| Compound | Space group | System | Theory | Remark | Phonon-limited resistivity at 300 K [μΩ cm] |
|---|---|---|---|---|---|
| antiperovskite Y₃SnC | - | - | PBEsol + spin-orbit coupling | - | 29 |
| Ni6Cu2C | Fm-3m | - | PBEsol | - | 7 |
| intermetallic Mg₂YAg₃ | P4/mmm | - | PBEsol | doubtful | 12 |
| S1 Sc2 Si1 | Cmcm | - | r2SCAN | - | 39 |
| YZrAg4 | Cmmm | - | PBEsol | - | 24 |
| YbZn₂Sb₂ (ytterbium zinc antimonide) | P-3m1 | - | r2SCAN | - | 63 |
| TiPd4 | I4/m | on the lattice of TiCu4 | r2SCAN | - | 35 |
| Sn₅Te₆ (tin telluride) | R-3m | - | r2SCAN | - | 110 |
| Ni3Ge4 | C2/m | - | r2SCAN | - | 23 |
| SrMgZrPt2 | I-4m2 | - | PBEsol | - | 47 |
| Re₃N (rhenium nitride) | P-6m2 | - | PBEsol + spin-orbit coupling | - | 14 |
| intermetallic Y₃Pd₂ | R-3 | - | r2SCAN | - | 236 |